First-principles data

Cu5NiAl6Se12 in Pmm2; r²SCAN (remark: the magnetic order is undecided); net magnetic moment: 0.04 μB per atom
Cu3 Li5 Ni2 O10 in P-1; r²SCAN+U; net magnetic moment: 0.00 μB per atom
Fe3 V1 in I4/mmm; r²SCAN+SOC (remark: doubtful); net magnetic moment: 1.47 μB per atom
layered LiVO2 in R-3m; AM05; net magnetic moment: 0.00 μB per atom